DFT results

crystal & symmetry & functional & result \\
\hline
Ge1 Ni5 & P4/mmm & DFT-r2SCAN & modulus of elasticity in shear 91 GPa; E-modulus 239 GPa \\
Au2 C1 N1 V4 & P$\bar{3}$m1 & DFT-r2SCAN & average volume per atom 12.3 Å³/atom \\
Hf1 O8 Ti3 & P$\bar{1}$ & DFT-r2SCAN & total (electronic + ionic) dielectric constant 28.7 \\
C$_{12}$H$_{11}$NO$_{7}$ & P$\bar{1}$ & r²SCAN+rVV10 & average net Bader charge per C atom 0.44 e; average net Bader charge per H atom 0.10 e; average net Bader charge per O atom -0.95 e; average net Bader charge per N atom 0.35 e \\